First-principles data

monoclinic Be₂InF₇ (space group C2/m) by r2SCAN → total magnetic moment per formula unit 0.00 μB
tetragonal UNi₂P₂ (space group I4/mmm) by PBEsol+SOC (remark: other calculations of this phase find no net moment) → net magnetisation per formula unit 1.17 μB
monoclinic RhVO₄ (space group C2/m) by r²SCAN+U → magnetic moment 0.00 μB per formula unit
tetragonal MnAlSi (space group P4/nmm) by r2SCAN → net moment per formula unit 2.14 μB
monoclinic Hf₂O₃Te (space group P2₁/c) by r²SCAN+rVV10 → total magnetization 0.00 μB per formula unit
cubic TiSi₂ (space group Fm3̄m) by MS2 (remark: another spin order may be lower) → magnetic moment 0.64 μB per formula unit
monoclinic Rb₂Cu₃NiF₁₂ (space group C2) by r²SCAN+U → total spin moment per formula unit 0.00 μB
tephroite (Mn₂SiO₄) by HSE06 → net magnetic moment 0.00 μB per formula unit
hexagonal BaMn₅O₇ (space group P6₃mc) by r2SCAN (remark: another spin order may be lower) → net moment per formula unit 23.00 μB
tetragonal Sr₂RhO₄ (space group I4/mmm) by r2SCAN → magnetic moment per formula unit 1.11 μB
orthorhombic CrNi₁₄Si (space group Pmmm) by r2SCAN (remark: the magnetic order is undecided) → total spin moment 11.44 μB/formula unit
hexagonal SrAs (space group P6̄2m) by PBEsol → total spin moment 0.00 μB per formula unit
tetragonal Ti₄TaC₄ (space group I4/m) by r²SCAN+rVV10 → total magnetic moment 0.00 μB per formula unit
orthorhombic EuZn₂ (space group Imma) by r2SCAN → total spin moment 0.00 μB/formula unit
monoclinic Ga₂N (space group P2₁) by r2SCAN → net magnetic moment 0.00 μB per formula unit
monoclinic BiNi₃O₆ (space group Pc) by r²SCAN+U+rVV10 (remark: the magnetic order is undecided) → total spin moment per formula unit 0.97 μB
rhombohedral V₃InO₆ (space group R3) by PBEsol (remark: another spin order may be lower) → net moment 6.0 μB/formula unit
tetragonal MgBeSe₂ (space group I4̄2d) by r2SCAN → total magnetic moment per formula unit 0.00 μB
orthorhombic ZnSe₂O₅ (space group Pbcn) by r2SCAN → total magnetic moment 0.00 μB/formula unit
Fe5Al3 (space group Cmmm) by LDA → magnetic moment 3.11 μB/formula unit
orthorhombic MnCN₂ (space group Fdd2) by r2SCAN → magnetic moment per formula unit 0.00 μB
orthorhombic CaIrO₃ (space group Cmcm) by LDA → net moment 0.00 μB/formula unit
monoclinic K₂NaSbSeS₃ (space group P2₁) by r²SCAN+rVV10 → total magnetic moment 0.00 μB per formula unit
Y4SbS2 (space group Cmcm) by r²SCAN+rVV10 → net magnetic moment 0.00 μB/formula unit